Calculations on Fe3GaN (No. 63) with PBEsol+DMFT yield a γel of 99.30 mJ/(mol K²).